Calculated properties

CdTaSe₂ (P-6m2, #187) was studied in rev-vdW-DF2, where its unit-cell volume equals 94.86 Å³ and its number of atoms in the cell equals 4.
Au₃Os₅W₁₂Ta₁₂ (Im-3, #204) was studied in r2SCAN meta-GGA, where its unit-cell volume (64 atoms) equals 1054 Å³ and its volume per atom equals 16.47 Å³.
Co₂La₂I (P-6m2, #187) was studied in SCAN, where its unit-cell volume equals 125.7 Å³ and its number of formula units Z equals 1.
Within r2SCAN+D3(BJ), CuSn3O4 (P4mm) is found to have a unit-cell volume (Z = 1) of 130.6 Å³.
Within HSE12, Mo₅AlTi (Fmm2, #42) is found to have a unit-cell volume of 429.8 Å³, a number of formula units Z of 4 and a volume per atom of 15.35 Å³.
Within r2SCAN+D4, LuOI (C2/m, #12) is found to have a unit-cell volume of 597.6 Å³ and a number of atoms in the cell of 24.
LaYGaSn (Amm2) was studied in SCAN, where its unit-cell volume equals 222.4 Å³, its number of atoms in the cell equals 8 and its volume per atom equals 27.80 Å³.
Within HSE06 hybrid DFT, NiCo₂W (I4/mmm, #139) is found to have a unit-cell volume of 90.13 Å³ and a number of atoms in the cell of 8.
Hf4SnPbAs6 (I-42m) was studied in r2SCAN meta-GGA, where its unit-cell volume (24 atoms) equals 491.5 Å³ and its volume per atom equals 20.48 Å³.
Within PBE+D3, GaIn₂P₃ (Imm2, #44) is found to have a unit-cell volume of 289.2 Å³, a number of atoms in the cell of 12 and a volume per atom of 24.10 Å³.
CuPt₇ (Fm-3m, #225) was studied in PET-OMat-S (machine-learned potential), where its unit-cell volume equals 485.6 Å³, its number of formula units Z equals 4 and its volume per atom equals 15.17 Å³.
Tl2SiSe3 (P-1) was studied in MACE-MPA-0 (machine-learned potential), where its unit-cell volume (12 atoms) equals 390.1 Å³.
Within r2SCAN meta-GGA, SnCuNiSc (F-43m, #216) is found to have a unit-cell volume of 247.8 Å³ and a number of atoms in the cell of 16.
GeSi₃O₈ (C2, #5) was studied in DFT (PBEsol), where its unit-cell volume equals 354.7 Å³ and its number of atoms in the cell equals 24.
LuLaN₂ (P4/mmm, #123) was studied in PET-OMat-S (machine-learned potential), where its unit-cell volume (Z = 1) equals 64.81 Å³.
Within r2SCAN+rVV10, Na₅Ge₂Se₅ (P-1, #2) is found to have a unit-cell volume of 592.6 Å³ and a number of formula units Z of 2.
Within MACE-MPA-0 (machine-learned potential), Ti₃ZrN₄ (C2/m, #12) is found to have a unit-cell volume of 164.6 Å³ and a number of atoms in the cell of 16.
Within HSE06+D3, WS2 (P63/mmc) is found to have a unit-cell volume of 100.5 Å³ and a number of formula units Z of 2.
Ba3SbTe (P3m1) was studied in r2SCAN+rVV10, where its unit-cell volume (5 atoms) equals 268.6 Å³.
Cu₅SbAsO₁₀ (P1, #1) was studied in r2SCAN meta-GGA, where its unit-cell volume (Z = 1) equals 202.3 Å³.
Lu4S3O4 (Amm2) was studied in DFT (PBEsol), where its unit-cell volume equals 341.5 Å³, its number of formula units Z equals 2 and its volume per atom equals 15.52 Å³.
TaCrCN (P3m1) was studied in r2SCAN meta-GGA, where its unit-cell volume equals 39.22 Å³ and its number of formula units Z equals 1.
Mg2AgPtSb2 (P-4m2) was studied in DFT (PBEsol), where its unit-cell volume (Z = 1) equals 129.2 Å³.
Within DFT-LDA, In₂YSc₃N₆ (C2/m, #12) is found to have a unit-cell volume (24 atoms) of 286.9 Å³.